Computed values

According to rVV10, BiOF (bismuth oxide fluoride) in P3m1, trigonal has a volume of the conventional unit cell (Z = 1) of 50.89 Å³.